Crystal & Space group & Theory & DOS at E$_{F}$ with SOC [per eV per atom] \\
\hline
VCuSb & I4/mmm, tetragonal & r2SCAN meta-GGA & 0.51 \\